## Sr3CoNb2O9 (space group C2/m)
HSE06 results
calculated smallest direct band-gap energy Eg,dir: 3.19 eV

## ilmenite KSbO3
HSE06 results
calculated smallest direct band-gap energy Eg,dir: 4.92 eV

## Li3AlSiO5 (space group Pna2_1)
r²SCAN results
calculated smallest direct band-gap energy Eg,dir: 5.87 eV

## LiScO2 (space group I4_1/amd)
r²SCAN results
calculated smallest direct band-gap energy Eg,dir: 4.54 eV

## pyrochlore Sm2Sn2O7
r²SCAN results
remark: 4f levels left out
calculated smallest direct band-gap energy Eg,dir: 3.60 eV
calculated Eg^SOC: 3.58 eV
calculated min. direct gap (incl. SOC): 3.58 eV

## C3H12Li2N6O7S (space group C2/c)
r2SCAN+rVV10 results
calculated smallest direct band-gap energy Eg,dir: 5.95 eV

## Rb5AsS4Cl2 (space group Amm2)
HSE06 results
calculated smallest direct band-gap energy Eg,dir: 3.38 eV
calculated Eg^SOC: 3.38 eV

## Na3Ag3MnCl8 (space group R-3m)
HSE06 results
calculated smallest direct band-gap energy Eg,dir: 4.28 eV